With DFT (PBEsol), we obtain for tetragonal Co1 Mn3 Ni4 (I4/mmm) (remark: another spin order may be lower) a net moment per formula unit of 6.52 μB.
With r2SCAN+U+rVV10, we obtain for trigonal Br6 Mn1 Na1 Tl1 (P312) a net moment per formula unit of 0.00 μB.
Calculations on cubic Co1 F6 Rb2 (Fm-3m) with HSE06 hybrid DFT yield a net moment per formula unit of 1.00 μB.
Calculations on triclinic Mo1 Nb1 O6 Sr2 (P-1) with HSE06 hybrid DFT yield a net moment per formula unit of 0.00 μB.
With DFT (PBE), we obtain for tetragonal Fe1 Mn1 Ni1 Pt1 (P4mm) (remark: another spin order may be lower) a net moment per formula unit of 7.34 μB.
Calculations on triclinic O8 Se1 Si4 (P1) with r2SCAN meta-GGA yield a net moment per formula unit of 0.00 μB.
With r2SCAN+rVV10, we obtain for monoclinic Cu1 K2 S4 Ta1 (C2) a net moment per formula unit of 0.00 μB.
With r2SCAN meta-GGA, we obtain for Ti3Mn4AlH (Pmmm) a net moment per formula unit of 8.06 μB.
With r2SCAN meta-GGA, we obtain for LiNi2IO6 (R3) a net moment per formula unit of 0.00 μB.
Calculations on rhombohedral Au3 I7 Mo3 Se7 (R3) with r2SCAN meta-GGA yield a net moment per formula unit of 0.00 μB.
With r2SCAN meta-GGA, we obtain for monoclinic Co1 O8 W2 Zn2 (C2/c) (remark: another spin order may be lower) a net moment per formula unit of 1.00 μB.
With r2SCAN meta-GGA, we obtain for monoclinic Cr1 S5 Se1 Ta2 (Cm) a net moment per formula unit of 2.00 μB.
Calculations on cubic Ba2 Fe1 Ru1 S6 (Fm-3m) with r2SCAN meta-GGA (remark: another spin order may be lower) yield a net moment per formula unit of 7.92 μB.
Calculations on CaMnAl11 (C2/m) with r2SCAN meta-GGA yield a net moment per formula unit of 0.00 μB.
Calculations on monoclinic Ca2 Np1 P4 Pu1 (P2/m) with r2SCAN meta-GGA yield a net moment per formula unit of 0.00 μB.
With HSE06 hybrid DFT, we obtain for tetragonal Ca7 O24 Sr1 Ti8 (I-4m2) a net moment per formula unit of 0.00 μB.